BLYP gives ZrScP$_2$ (Fd-3m) (remark: doubtful: it includes the strain energy of another functional's geometry) a formation enthalpy of -1.47 eV atom⁻¹.
r²SCAN+rVV10 predicts that ThLaN$_2$I (P2$_1$/m) has a formation enthalpy of -1.91 eV atom⁻¹.
hybrid DFT (HSE06) gives SnY$_2$La (P4mm) (remark: doubtful: it includes the strain energy of another functional's geometry) a formation enthalpy of -0.43 eV atom⁻¹.
r²SCAN+rVV10 gives ScY$_4$Sb$_5$ (I4/m) a formation enthalpy of -1.33 eV atom⁻¹.